Simulation summary

InScN2 [R3m] by DFT (PBEsol) -> cell volume V (hexagonal axes) 177.0 Å³, number of atoms in the cell 12
Mo$_2$ClF$_5$ [I4$_1$md] by r2SCAN+U -> conventional cell volume (Z = 4) 716.8 Å³
TaWAl2N4 [P3m1] by PET-MAD-S 1.6 (machine-learned potential) -> unit cell volume (Z = 2) 182.5 Å³
MgZnSiGeP4 [I-4] by DFT (PBEsol) -> unit-cell volume 324.5 Å³, number of formula units Z 2
KNbO$_3$ [R3m] by HSE06 hybrid DFT -> conventional cell volume (hexagonal axes, Z = 3) 440.9 Å³, volume per atom 29.39 Å³
Ta2Mo4BC3 [Amm2] by TM -> unit cell volume 229.0 Å³, number of formula units Z 2, volume per atom 11.45 Å³
IrCu [P-3m1] by r2SCAN meta-GGA -> unit cell volume 314.6 Å³, number of formula units Z 12
CdI2-type PdTe$_2$ by DFT (PBEsol) -> cell volume 73.21 Å³, number of atoms in the cell 3, volume per atom 24.40 Å³
BaSrCrTaO$_6$ [F-43m] by r2SCAN+rVV10 -> conventional cell volume (40 atoms) 502.8 Å³
MgCr$_2$O$_5$ [Cmcm] by CHGNet 0.3.0 (machine-learned potential) -> conventional cell volume (Z = 4) 420.9 Å³, volume per atom 13.15 Å³
Sm$_2$Fe$_9$Co$_6$Al$_2$ [R-3m] by DFT (PBE) -> volume of the unit cell (hexagonal axes, 57 atoms) 771.2 Å³, volume per atom 13.53 Å³
C$_{10}$H$_{12}$IN$_5$O$_3$ [P2$_1$] by r2SCAN+rVV10 -> conventional cell volume (Z = 2) 582.8 Å³, volume per atom 9.400 Å³
HfZr$_2$MoSi$_4$ [Pmmm] by DFT (PBEsol) -> cell volume V 131.8 Å³, number of atoms in the cell 8
Ta5Ru [C2/m] by BEEF-vdW -> cell volume (Z = 2) 209.6 Å³
GaB$_5$N$_3$As$_3$ [P-6m2] by rev-vdW-DF2 -> volume of the unit cell (12 atoms) 167.7 Å³, volume per atom 13.97 Å³
RhPd3Zn4 [Im-3m] by r2SCAN meta-GGA -> cell volume (16 atoms) 219.2 Å³, volume per atom 13.70 Å³
In2Ga2AlSb5 [R3m] by r2SCAN meta-GGA -> unit cell volume (hexagonal axes) 944.6 Å³, number of formula units Z 3
MnP-type IrSi [Pnma] by HSE06 hybrid DFT -> cell volume V (8 atoms) 111.1 Å³, volume per atom 13.89 Å³
Ta$_4$Os$_2$B$_3$ [Pmma] by DFT (PBE) -> cell volume V (18 atoms) 231.5 Å³, volume per atom 12.86 Å³
orthorhombic perovskite CaVO$_3$ by PET-OMAD-S (machine-learned potential) -> unit cell volume (Z = 4) 208.7 Å³
GaS$_2$ [P-1] by DFT-LDA (remark: doubtful: it relaxed to a cell whose proportions differ from the given one's by over 8%) -> conventional cell volume (Z = 2) 124.1 Å³
CsTmCdTe$_3$ [Cmcm] by r2SCAN+D3 -> volume of the conventional unit cell (Z = 4) 875.5 Å³
Ta$_4$BeAl [P4/mcc] by r2SCAN meta-GGA -> cell volume (Z = 2) 190.8 Å³
Ba$_2$LuO$_3$F [P4/nmm] by r2SCAN meta-GGA -> unit cell volume (14 atoms) 252.3 Å³